Calculated properties

Crystal & Symmetry & System & Theory & Remark & Result \\
\hline
AlBiO3 & C2/m & +2% biaxial strain in the (001) plane & MS1 & - & calculated minimum vertical band gap 3.196 eV \\
Y3GaS6 & Cmc21 & Y on Ga's site & r2SCAN with HSE06 band edges & - & (0/−2) level relative to the valence band maximum 2.66 eV; (0/−2) level's depth below the conduction band minimum 0.43 eV \\
calcium manganese oxide (Ca$_{3}$Mn$_{2}$O$_{6}$) & No. 139 & (103) slab, Ca termination above 2 O, from the bulk band edges & r2SCAN+U & - & surface ionization energy 3.5 eV \\
Sm3Mn4Sn4 & Immm & - & r2SCAN & 4f moments left out & magnetic moment 0.0 μB/atom \\
Y$_{2}$VCo$_{2}$ intermetallic & No. 71 & fixed Y$_{2}$TaCo$_{2}$ cell & PBEsol & - & calculated band-gap energy 0.0 eV \\
K$_{2}$NiCl$_{3}$F & No. 71 & - & r2SCAN+U & - & m$_{e}$* along b 11 mₑ; electron effective mass m$_{e}$* along the a direction 12 mₑ; electron effective mass along c 29 mₑ \\
Ag$_{12}$Au$_{3}$Te$_{6}$SBr & No. 146 & - & r2SCAN+rVV10 & - & heat of formation -0.1 eV atom⁻¹ \\
dysprosium oxytelluride & No. 139 & - & r2SCAN & - & heat of formation -3.3 eV atom⁻¹ \\
Y$_{3}$As$_{2}$Bi & No. 164 & (0001) plane strained biaxially by +1.6% & r2SCAN & - & calculated band-gap energy 0.0 eV \\
CuWO4 & P-1 & at 600 K & r2SCAN & - & Λ$_{median}$ of heat-carrying phonons 16 nm; median v$_{g}$ of heat-carrying phonons 2.6 km/s; median heat-carrier lifetime 5.5 ps \\
TiTaCo2 & P4/mmm & - & r2SCAN & - & Re ε$_{r}$ at 633 nm wavelength 10; optical dielectric constant (imaginary part, 633 nm) 19 \\
CsK2F3 & P-3m1 & - & r2SCAN & - & ΔE$_{hull}$ 20 meV per atom; cohesive energy (E$_{coh}$) 3.72 eV atom⁻¹; density 3.47 g/cm^3 \\
LaY$_{2}$Sn intermetallic & No. 123 & - & r2SCAN & - & ħω_p (intraband, unscreened) 3.53 eV; lowest plasmon energy 12.71 eV; LSPR quality factor −ε′/ε″ (λ = 633 nm) 0.22; opaque-surface solar absorptance α$_{sol}$ 43 %; luminous transmittance T$_{lum}$ for a 10 nm thin film 30 %; energy width ΔE of the hyperbolic window 0.00 eV \\
amorphous Hf oxynitride with 31% N & - & - & r2SCAN+rVV10 & a learned potential made the glass & optical relative permittivity ε$_{opt}$ 5.39; ε$_{s}$ 23.3 \\
Ca$_{3}$HfPt$_{4}$ intermetallic & No. 123 & - & r2SCAN & - & single-crystal elastic constant C11 123 GPa; single-crystal elastic constant C12 89.6 GPa; single-crystal elastic constant C13 66.2 GPa; single-crystal elastic constant C33 136 GPa; single-crystal elastic constant C44 39.2 GPa; single-crystal elastic constant C66 44.5 GPa \\
LiFe$_{3}$Ni$_{3}$SiP$_{3}$ & No. 187 & - & r2SCAN & - & modulus of elasticity in shear 76 GPa; E-modulus 195 GPa \\
lanthanum bismuth oxide (La$_{4}$Bi$_{2}$O$_{9}$) & No. 1 & - & r2SCAN & signs depend on the cell's orientation & piezoelectric stress constant (e$_{21}$) 0.00 C/m2; piezoelectric stress constant (e$_{22}$) -0.55 C/m2; piezoelectric stress constant (e$_{23}$) 0.09 C/m2; piezoelectric stress constant (e$_{24}$) 0.32 C/m2; piezoelectric stress constant (e$_{25}$) 0.63 C/m2; piezoelectric stress constant (e$_{26}$) -0.45 C/m2 \\
In$_{7}$Sn$_{5}$Bi intermetallic & No. 8 & - & r2SCAN & - & electronic DOS at the Fermi energy 0.43 per eV per atom \\
KNaCmF$_{6}$ & No. 147 & - & HSE06 & - & calculated band-gap energy 2.1 eV \\
lanthanum copper neptunium sulfide (La$_{2}$CuNpS$_{5}$) & No. 36 & - & HSE06 & - & calculated energy gap for one spin direction 0.60 eV \\
1T-platinum disulfide & - & missing sulfur atom & r2SCAN+rVV10 with HSE06 band edges & - & no-phonon line energy for hole trapping by the defect in charge state -1 0.82 eV; structural relaxation energy after a defect of charge -1 captures a hole 0.15 eV; average phonon energy ⟨ħω⟩ for hole trapping at a defect of charge -1 30 meV; emission maximum assuming radiative hole capture by a center of charge -1 0.67 eV \\
YMg$_{2}$Sn intermetallic & No. 123 & - & r2SCAN & - & V$_{zz}$(Y) 0.92 ×10²¹ V/m²; electric field gradient asymmetry η at the yttrium nucleus 0.00; V$_{zz}$(Mg) -1.11 ×10²¹ V/m²; electric field gradient asymmetry η at the magnesium nucleus 0.68; Mg quadrupolar coupling constant C$_{Q}$ (absolute value) 5.32 MHz; highest nuclear quadrupole resonance frequency of magnesium 1.48 MHz \\
sodium barium neptunium oxide (Na$_{3}$Ba$_{2}$NpO$_{6}$) & No. 12 & - & r2SCAN & - & Np-projected spin moment magnitude from a calculation with spin-orbit coupling 1.69 μ_B; total spin mag. moment incl. SO coupling 1.87 μB per formula unit \\
hafnium zinc antimonide (Hf$_{2}$ZnSb$_{3}$) & No. 115 & - & r2SCAN & - & ⟨q$_{Bader}$⟩(Hf) 1.46 e; ⟨q$_{Bader}$⟩(Zn) -0.15 e; ⟨q$_{Bader}$⟩(Sb) -0.92 e \\